Simulation summary

Cd$_2$S$_2$TeZn [#119]; r²SCAN; cell volume V (12 atoms) 313.8 Å³